Simulation summary

Within DFT-r2SCAN, TaNbNiPt (P4mm, No. 99) is found to have a free-carrier plasma energy without interband screening of 4.75 eV, a minimum Drude plasma frequency over polarization directions of 3.88 eV, a lowest bulk plasmon energy of 15.98 eV, a solar energy absorption of an opaque layer of 41 %, a visible light transmission (VLT) through a 10 nm film of 15 % and a spectral width of the hyperbolic regime of 0.00 eV.